Computed values

Within DFT (LDA), trigonal AlGe2SbTe5 (space group P3m1, trigonal) is found to have a unit cell volume of 239.1 Å³, a number of formula units Z of 1 and a volume per atom of 26.56 Å³.
monoclinic BiS6Sb3 (space group Cm, monoclinic) was studied in rev-vdW-DF2, where its unit cell volume equals 494.9 Å³, its number of formula units Z equals 2 and its volume per atom equals 24.74 Å³.
Within PW91, Zn2SSe (space group P3m1) is found to have a unit cell volume of 86.85 Å³ and a number of formula units Z of 1.
Within EAM (force field), trigonal AlCo3Cu4 (space group P3m1, trigonal) is found to have a unit cell volume of 95.68 Å³ and a number of atoms in the cell of 8.
Within DFT-r2SCAN, cubic SiTa (space group Fm-3m, cubic) is found to have a unit cell volume of 134.8 Å³, a number of formula units Z of 4 and a volume per atom of 16.85 Å³.
Within DFT-r2SCAN, SrZnS2 (space group Pca21) is found to have a unit cell volume (80 atoms) of 1916 Å³.
Th2PoO6 (space group Imm2) was studied in DFT-PBEsol, where its unit cell volume equals 253.4 Å³ and its number of atoms in the cell equals 18.
tetragonal Al2BaGe2 (space group I4/mmm, tetragonal) was studied in MACE-MPA-0 (machine-learned potential) (remark: doubtful: it relaxed to a cell whose proportions differ from the given one's by over 8%), where its unit cell volume equals 242.3 Å³ and its number of atoms in the cell equals 10.
tetragonal AgNi2Y3 (space group P4/mmm, tetragonal) was studied in DFT-PBEsol, where its unit cell volume (6 atoms) equals 119.9 Å³.
orthorhombic O3PdSr2 (space group Immm, orthorhombic) was studied in DFT-r2SCAN, where its unit cell volume equals 181.8 Å³ and its number of atoms in the cell equals 12.
half-Heusler NiSnTi (space group F-43m, cubic) was studied in DFT-PBE, where its unit cell volume (12 atoms) equals 210.7 Å³.
Ti4Co2Al5 (space group P2/m) was studied in DFT-r2SCAN, where its unit cell volume (11 atoms) equals 167.6 Å³.
triclinic Al3P5SnZn (space group P1, triclinic) was studied in DFT-r2SCAN, where its unit cell volume (10 atoms) equals 213.2 Å³ and its volume per atom equals 21.32 Å³.
Within SevenNet-l3i5 (machine-learned potential), CaOsO3 (space group I4/mcm) is found to have a unit cell volume (20 atoms) of 238.3 Å³.
monoclinic Cl8Ga2Mn (space group Pc, monoclinic) was studied in r²SCAN+U+rVV10, where its unit cell volume (22 atoms) equals 561.7 Å³.
Within SCAN, alamosite (O3PbSi) is found to have a unit cell volume (60 atoms) of 886.2 Å³.